Simulation summary

Calculations on rhombohedral Cr1 F6 Mg1 in R-3 with r2SCAN+U yield a vibrational free energy (50 K) of 60 meV/atom, a vibrational free energy (100 K) of 59 meV/atom, a vibrational free energy (200 K) of 49 meV/atom, a vibrational free energy (298 K) of 32 meV/atom, a vibrational free energy (600 K) of -59 meV/atom and a vibrational free energy (1000 K) of -236 meV/atom. With r²SCAN, we obtain for rhombohedral Mg1 O6 Ti2 Zn1 in R3 a vibrational free energy (50 K) of 71 meV/atom, a vibrational free energy (100 K) of 70 meV/atom, a vibrational free energy (200 K) of 63 meV/atom, a vibrational free energy (298 K) of 50 meV/atom, a vibrational free energy (600 K) of -27 meV/atom and a vibrational free energy (1000 K) of -184 meV/atom. Calculations on rhombohedral Ca3 Co1 O6 Sc1 in R-3c with r2SCAN+U yield a vibrational free energy (50 K) of 66 meV/atom, a vibrational free energy (100 K) of 65 meV/atom, a vibrational free energy (200 K) of 58 meV/atom, a vibrational free energy (298 K) of 44 meV/atom, a vibrational free energy (600 K) of -37 meV/atom and a vibrational free energy (1000 K) of -199 meV/atom. Calculations on orthorhombic As1 Bi1 Sr3 in Pmmn with r2SCAN+rVV10 yield a vibrational free energy (50 K) of 17 meV/atom, a vibrational free energy (100 K) of 9 meV/atom, a vibrational free energy (200 K) of -22 meV/atom, a vibrational free energy (298 K) of -64 meV/atom, a vibrational free energy (600 K) of -239 meV/atom and a vibrational free energy (1000 K) of -531 meV/atom. With r²SCAN, we obtain for rhombohedral Cl2 Cs1 K1 O8 in R-3m a vibrational free energy (50 K) of 80 meV/atom, a vibrational free energy (100 K) of 75 meV/atom, a vibrational free energy (200 K) of 58 meV/atom, a vibrational free energy (298 K) of 33 meV/atom, a vibrational free energy (600 K) of -76 meV/atom and a vibrational free energy (1000 K) of -271 meV/atom. Calculations on tetragonal Ag2 Be1 S4 Sn1 in I-4 with r²SCAN yield a vibrational free energy (50 K) of 40 meV/atom, a vibrational free energy (100 K) of 35 meV/atom, a vibrational free energy (200 K) of 15 meV/atom, a vibrational free energy (298 K) of -14 meV/atom, a vibrational free energy (600 K) of -144 meV/atom and a vibrational free energy (1000 K) of -376 meV/atom. With r²SCAN, we obtain for usovite (Ba₂CaMgAl₂F₁₄) a vibrational free energy (50 K) of 56 meV/atom, a vibrational free energy (100 K) of 54 meV/atom, a vibrational free energy (200 K) of 43 meV/atom, a vibrational free energy (298 K) of 23 meV/atom, a vibrational free energy (600 K) of -75 meV/atom and a vibrational free energy (1000 K) of -261 meV/atom. Calculations on pyrochlore samarium stannate with r²SCAN yield a vibrational free energy (50 K) of 63 meV/atom, a vibrational free energy (100 K) of 61 meV/atom, a vibrational free energy (200 K) of 51 meV/atom, a vibrational free energy (298 K) of 34 meV/atom, a vibrational free energy (600 K) of -56 meV/atom and a vibrational free energy (1000 K) of -232 meV/atom.